DFT results

1. K3Tl2O4 (C2/c, monoclinic): r2SCAN field gradient Vzz (Tl) -21.8 ×10²¹ V/m², field gradient's asymmetry (Tl) 0.68
2. Ca4PtCu3 (Pmm2, orthorhombic): r2SCAN states at the Fermi level per eV per atom of its element (Ca 3d) 0.32, states at the Fermi level per eV per atom of its element (Pt 5d) 0.11, states at the Fermi level per eV per atom of its element (Cu 3d) 0.050